Computed values

Compound  Space group  Functional  Result
Ti<sub>2</sub>Co<sub>3</sub>CuAl<sub>2</sub>  #224  r²SCAN  volume of the conventional unit cell (16 atoms) 201.9 Å³; volume per atom 12.62 Å³
MgIn<sub>4</sub>Bi  #63  r²SCAN  volume of the conventional unit cell (Z = 4) 649.9 Å³; volume per atom 27.08 Å³
In<sub>3</sub>Ga<sub>2</sub>As<sub>2</sub>Sb<sub>3</sub>  #8  PET-OMAD-S (machine-learned potential)  volume of the conventional unit cell 590.0 Å³; number of formula units Z 2
BaCaW2O8  I-4m2  GGA-PBEsol  volume of the conventional unit cell (24 atoms) 408.9 Å³
HfTeSe<sub>2</sub>S<sub>2</sub>  #2  HSE06+D3(BJ)  volume of the conventional unit cell 283.6 Å³; number of formula units Z 2
CaMgIn  #129  r²SCAN  volume of the conventional unit cell 167.3 Å³; number of atoms in the cell 6; volume per atom 27.88 Å³
In4AsSb3  Amm2  optB86b-vdW  volume of the conventional unit cell (16 atoms) 541.8 Å³
In<sub>2</sub>Al<sub>3</sub>GaAs<sub>4</sub>P<sub>2</sub>  #8  PET-OMat-S+D3(BJ) (machine-learned potential)  volume of the conventional unit cell 568.3 Å³; number of atoms in the cell 24; volume per atom 23.68 Å³
RaPtBr<sub>6</sub>  #166  GGA-PBEsol  volume of the conventional unit cell (hexagonal axes) 730.7 Å³; number of formula units Z 3; volume per atom 30.45 Å³
Sr3Lu9O15N  Pm  HSE  volume of the conventional unit cell (28 atoms) 383.9 Å³; volume per atom 13.71 Å³
NaLuO<sub>2</sub>  #166  PET-OMat-S (machine-learned potential)  volume of the conventional unit cell (hexagonal axes) 159.5 Å³; number of atoms in the cell 12
Y<sub>2</sub>Ga<sub>4</sub>ScAlN<sub>8</sub>  #38  PET-OMAD-S (machine-learned potential)  volume of the conventional unit cell (32 atoms) 416.7 Å³; volume per atom 13.02 Å³